When K2Ba2Mg7Ga4F24 in Fd-3m is calculated with r²SCAN, the cell volume is 4196 Å³ and the number of formula units Z is 8.